Mg5 Pd6 Zn1 (space group Immm)
functional: r²SCAN
resistivity–mean free path product along the worst axis: 10.3 ×10⁻¹⁶ Ω m²

Y4CoAu3 (space group P4/mmm)
functional: r²SCAN
resistivity–mean free path product along the worst axis: 20.2 ×10⁻¹⁶ Ω m²
current spin polarization: 23 %